{"formula": "rhombohedral Sc3CrO6", "sg": "No. 148", "xc": "revPBE", "m_spin(Cr) [μB]": 2.42}